compound, space group, case, method, remark, result
InMg2AgSe4, "I-42m, #121", vacant In site (VIn), r2SCAN+rVV10 with HSE06 band edges, further charges may be stable, "ZPL position for hole capture by a center of charge -1 1.20 eV; relaxation energy for hole capture in charge state -1 0.65 eV; average phonon energy for hole capture in charge state -1 5 meV; Huang–Rhys factor S (lower bound, hole capture, q = -1) 123.4; classical barrier height Eb for nonradiative h⁺ capture at q = -1 0.12 eV; peak emission energy Eem for hole capture at charge -1 (if radiative) 0.55 eV"
KPd2O3, R-3m, -, r2SCAN with spin–orbit coupling, -, energy separation of the spin-split valence bands 0.00 meV; valence-band spin-splitting constant 0.00 eV Å; energy separation of the spin-split conduction bands 0.00 meV; spin-splitting parameter α of the conduction band 0.00 eV Å
AlLiGeSe4, "I-4, #82", -, r2SCAN+rVV10, -, shear elastic modulus 18 GPa; Young's modulus E 46 GPa
Sb2TeSe2 (01-18) surface, "R-3m, #166", "terminated by Se over Sb, from the bulk band edges", hybrid DFT (HSE06), -, E_vac − E_CBM 4.2 eV
LaBaBS4, "C2/m, #12", -, hybrid DFT (HSE06), -, computed Eg 3.0 eV
ZrTh3C4 (01-18) surface, "R-3m, #166", -, DFT (r2SCAN), "on (01−18), next to C and Th, at a higher saddle than the lowest, with the bond at 1.18 Å", r2SCAN transition-state energy for N2 dissociation 0.47 eV
Pb4CdSe2Te3, R3m, -, rSCAN, doubtful: it includes the strain energy of another functional's geometry, E_f -0.4 eV atom⁻¹
La2ZrTiIr2, Ibam, -, DFT (r2SCAN), -, principal component of the electric field gradient at the lanthanum site 2.66 ×10²¹ V/m²; abs(CQ) for La 13.3 MHz; max. NQR freq. (La) 2.82 MHz; principal component of the electric field gradient at the zirconium site 6.66 ×10²¹ V/m²; EFG asymmetry parameter η at the Zr site 0.61
Ga3RuY3Ge2 (10-10) surface, "P-62m, #189", slab thickness = 6.0 Å, WC, -, vacuum work function 3.0 eV
Ga2SrBa8, "C2/m, #12", -, DFT (r2SCAN), -, logarithmic volume derivative of the magnetic moment 0.48; bulk modulus (K) 11.3 GPa
"amorphous cobalt-iron-boron (77 at.% Co, 11 at.% Fe and 12 at.% B)", -, -, DFT (r2SCAN), a learned potential made the glass, volumetric mass density 8.45 g cm⁻³
Sc3YO6, "Ia-3, #206", interstitial O (O_i), r2SCAN with HSE06 band edges, -, N_unpaired (q = +2) 0.00; N_unpaired (q = +1) 1; N_unpaired (q = 0) 0.00; N_unpaired (q = -2) 0.00